First-principles data

yttrium scandium gallium garnet (Y3Sc2Ga3O12) was studied in TASK, where its theoretical energy difference ΔE_g between the smallest direct and fundamental band gaps in TASK equals 0.00 eV.
Zr3Ru4In (space group R-3m) was studied in linear response in r2SCAN, where its λ_ep (r2SCAN, with any SOC correction) equals 0.24.
Nb1 O6 Sr2 Ti1 (space group C2/m) was studied in r2SCAN+U, where its d_NN(Ti–O) equals 1.98 Å, its d_NN(Nb–O) equals 2.00 Å and its d_NN(Sr–O) equals 2.62 Å.
As4 Cd1 Mg1 Si2 (space group I-4) (+2.4% [110] uniaxial strain, lateral dimensions fixed) was studied in PBE0-1/3, where its theoretical band-gap energy equals 2.84 eV.